1. Li3PtSi (P63/mmc): r²SCAN volume of the unit cell 151.1 Å³, number of formula units Z 2
2. Hg2 Se1 Te1 (P3m1, no. 156): MACE-MPA-0 (machine-learned potential) volume of the unit cell 136.2 Å³, number of formula units Z 1, volume per atom 34.06 Å³